Calculated properties

Q: What does r2SCAN+U give for RbIn2PuI6 (R3, no. 146)?
A: The net spin moment is 0.50 μ_B/atom.

Task: estimate the r2SCAN result for Sc6MnZn5 (Immm, no. 71).
Answer: volume dependence of the magnetic moment, ∂ln m/∂ln V 0.35 and modulus of hydrostatic compression 77.3 GPa